Computed values

Within r2SCAN, the O_{H} defect in trigonal Cs2LiMnH6 (P-3m1) (O doping level: 8.33%) is found to have a lattice parameter along the a axis of 6.256 Å, a lattice parameter c of 4.923 Å, an average distance from the dopant site to its nearest neighbor of 1.791 Å and a ΔV/V (per-atom volumes) of 1.201 %.

Within r2SCAN, the Hg_{Al} defect in D03 Fe3Al (1-in-8 replacement) is found to have a lattice parameter along the a axis of 5.826 Å, an average bond length at the dopant site (8 nearest neighbors) of 2.592 Å and a ΔV/V (per-atom volumes) of 2.101 %.

Within PBEsol, Ca2Au2PBi (P3m1) (at 4 GPa) is found to have a lattice parameter along the a axis of 4.495 Å, a ρ of 9.281 g/cc, an average distance from each atom to its closest neighbor of 2.783 Å and a ⟨dNN⟩ (Bi site, 3-fold coordination) of 2.749 Å.

Within rVV10, the Sb_{Sn} defect (site 1 of 3) in monoclinic Sn5Te6 (C2/m) (1-in-15 replacement) is found to have a lattice parameter along the a axis of 7.698 Å, a b lattice parameter of 4.446 Å, a lattice parameter c of 21.97 Å, an average bond length at the dopant site (6 nearest neighbors) of 3.142 Å and a ΔV/V (per-atom volumes) of 0.377 %.

orthorhombic ordered Zr0.5Ti0.5C (Pmmn) was studied in r2SCAN, where its lattice parameter along the a axis equals 3.200 Å, its b lattice parameter equals 4.556 Å, its lattice parameter c equals 6.395 Å, its ρ equals 5.810 g/cc and its average distance from each atom to its closest neighbor equals 2.220 Å.

Within r2SCAN, the Bi_{Sb} defect (site 3 of 4) in tetragonal La4Ni3Sb8 (P-4m2) (Bi doping level: 12.5%) is found to have a lattice parameter along the a axis of 4.441 Å, a lattice parameter c of 20.02 Å, an average bond length at the dopant site (2 nearest neighbors) of 2.560 Å and a ΔV/V (per-atom volumes) of 0.838 %.

Within r2SCAN, the Te_{Al} defect in β-Al2TiO5 (1-in-12 replacement) is found to have a lattice parameter along the a axis of 3.625 Å, a b lattice parameter of 9.508 Å, a lattice parameter c of 9.837 Å, an average bond length at the dopant site (6 nearest neighbors) of 2.142 Å and a ΔV/V (per-atom volumes) of 4.377 %.

Within r2SCAN, trigonal Na3Ba3SbBi2 (P31m) is found to have a lattice parameter along the a axis of 8.631 Å and a lattice parameter c of 5.118 Å.